According to r2SCAN+rVV10, CsLiPaS3 (space group Cmcm) has an electron band mass of 8.50 mₑ.
At the r²SCAN level, the (100) surface of Ca3UN4 (space group I4/mmm) shows a valence band maximum below the vacuum level of 3.1 eV.
At the r²SCAN level, Cu3F8 (space group P21/c) shows a Pugh's ratio B/G of 2.11, a longitudinal sound velocity vL of 3.97 km s⁻¹, a S-wave velocity VS of 2.14 km s⁻¹, a vm of 2.39 km s⁻¹, a ΘD of 313 K and a minimum phonon thermal conductivity of 0.89 W m-1 K-1.
According to r2SCAN+U, BiMnO(PO4) (space group P-1) (calculated at 300 K) has a cubic force at classical thermal amplitudes (% of harmonic) of 14, a percentage of the inverse lifetime of heat-carrying phonons due to four-phonon collisions of 9 and a percentage contribution of tunneling to thermal conductivity of 10.
According to r2SCAN+rVV10, SrBSe3 (space group P21/c) has an E_hull of 80 meV atom⁻¹, a cohesion energy of 4.25 eV/atom and a calculated density of 4.42 g/cm³.
At the r2SCAN shifted to the HSE06 gap level, RbPtAtO6 (space group P312) shows a calculated E_onset − Eg of 0.21 eV, an E_onset (direct absorption, α = 10/μm) of 2.32 eV, a direct absorption coefficient at 589 nm of 0.00 per μm and a η_max of an ideal 0.5 μm thick solar cell (direct transitions only) of 14.0 %.
According to r²SCAN, Hf3Mo3As2P (space group P-62m) has an imaginary part of the dielectric constant due to interband transitions at 0.5 eV of 31, an imaginary part of the dielectric constant due to interband transitions at 0.75 eV of 24, an imaginary part of the dielectric constant due to interband transitions at 1 eV of 22, an imaginary part of the dielectric constant due to interband transitions at 1.25 eV of 14, an imaginary part of the dielectric constant due to interband transitions at 1.5 eV of 14 and an imaginary part of the dielectric constant due to interband transitions at 2 eV of 20.
According to r²SCAN, BiInO3 (space group R-3) has a formation energy per atom of -1.5 eV/atom.
At the r2SCAN+rVV10 shifted to the HSE06 gap level, RbBeI3 (space group C2/m) shows a refractive index extrapolated to infinite wavelength of 1.91, a high-frequency dielectric constant of 3.64, an index of refraction at 589 nm of 1.96, a static electronic birefringence of 0.035, a birefringence value (Δn) at λ = 589 nm of 0.040 and an Abbe number (νd) of 26.
According to r²SCAN, Ba2La4Ti5O18 (space group R3m) has an electron band mass of 2.20 mₑ.
At the r²SCAN level, a neutral Co vacancy in CeFeCo (space group Imma) shows a change in total cell magnetization due to one vacancy of -0.24 μ_B.
According to PBE0, La on Hf's site next to Zr on Hf's site in HfO2 (space group Pca21) (remark: the host may rearrange around La_Hf–Zr_Hf(+1); the host may rearrange around La_Hf(+1)) has a binding energy for La_Hf[1+] + Zr_Hf[0] ⇌ (La_Hf-Zr_Hf)[1+] (isolated defects minus complex) of -0.01 eV.
At the r²SCAN level, K2CuF4 (space group Cmce) shows a formation energy per atom of -2.6 eV/atom.
At the r²SCAN level, GdAl (space group Pbcm) shows a slope of ln(magnetic moment) vs. ln(volume) of 0.11 and an incompressibility K of 62.3 GPa.
According to r²SCAN, Cu substituting for Zn in BeZnI4 (space group I222) (1 in 8) has a net magnetic moment of the simulation cell (spin only) of 1 μ_B and a largest local magnetic moment (spin contribution) of 0.388 μ_B.
At the r²SCAN level, SrRhRuO6 (space group P312) shows a calculated minimum direct band gap of 0.27 eV.
At the r²SCAN level, BaSrSc6Ti2Os6Sb2 (space group P4/nmm) shows an equilibrium crystal shape (ECS) elongation of 1, a degree of flatness of the equilibrium particle shape of 8.34, a percentage of total facet area from the dominant form in the equilibrium morphology of 82 %, a Wulff-averaged surface energy of 0.45 J m⁻² and an ECS sphericity of 0.48.
At the r²SCAN level, the (001) surface of Zr2Fe2Ni5 (space group C2/m) shows a work function of 4.6 eV.
According to MACE-MPA-0 (machine-learned potential), Cd4Zn3S6Se (space group R3m) (at 2 GPa) has a lowest Γ-point phonon frequency excluding acoustic modes (imaginary reported as negative) of 21.41 1/cm.
At the r2SCAN+U level, MgMn4Si8O22 (space group P1) shows a dE_g/dP of -38.8 meV/GPa, a calculated volume deformation potential of the band gap aV of 2.94 eV, a calculated hydrostatic deformation potential of the lowest direct gap (dE/d ln V) of 2.89 eV, a slope of ln(magnetic moment) vs. ln(volume) of 0.09 and an incompressibility K of 75.7 GPa.
At the r2SCAN with HSE06 band edges level, the O vacancy in Ba2LaNbO6 (space group C2/m) (4i site at (0.27, 0, 0.2), under the growth conditions most favorable for the defect) (remark: further charges may be stable) shows a formation energy (EF = Eg/2) of -1.96 eV.
According to r²SCAN, ordered FeGe0.5Si0.5 (space group P4/mmm) has a formation energy per atom of 0.1 eV/atom.
According to HSE06, SrMgCu2Zn2 (space group P-3m1) (fixed SrMgAu2Zn2 cell) has a calculated bandgap energy of 0.0 eV.
According to r2SCAN+rVV10, Li2SrNpCl8 (space group P2/m) has a volume of 26 Å³ per atom.